DFT results

| compound | symmetry | method | relative energy (rocksalt phase = 0) [meV/atom] |
|---|---|---|---|
| LiI | Pm-3m | PET-OMAD-S (machine-learned potential) | 275.0 |
| zinc-blende MgSe | F-43m, No. 216 | SCAN | -12.33 |